DFT results

Ba2PdO2F2 (space group I4/mmm) was studied in DFT-r2SCAN, where its Drude plasma energy ħΩ_p equals 2.04 eV, its root mean square (RMS) electron velocity on the Fermi surface equals 2.67 ×10⁵ m/s, its ρ0λ product equals 49.4 ×10⁻¹⁶ Ω m², its minimum plasma frequency equals 0.05 eV, its maximum Drude plasma frequency equals 2.50 eV and its product of resistivity and electron mean free path along the most favourable axis equals 33.0 ×10⁻¹⁶ Ω m². Zn5In2S8 (space group I-4m2) was studied in DFT-r2SCAN, where its ratio of bulk modulus to shear modulus equals 2.08, its longitudinal wave speed cL equals 4.84 km/s, its vt equals 2.62 km/s, its average sound speed v_avg equals 2.92 km/s, its Debye temperature equals 312 K and its minimal lattice thermal conductivity (k_min) equals 0.72 W m⁻¹ K⁻¹. AlGeSe3 (space group P-31m) (for T = 300 K) was studied in r²SCAN+rVV10, where its 3rd-order/2nd-order force ratio in percent for thermal displacements with classical statistics equals 16, its % of heat-carrying phonon scattering from 4ph processes equals 4 and its percent of lattice heat conduction due to interband phonon tunneling equals 3. Within DFT-r2SCAN, Ti2Rh9Zn (space group P4/mmm) is found to have an abs(CQ) for Zn of 2.75 MHz and a Zn NQR frequency ν_NQR (highest line) of 0.825 MHz.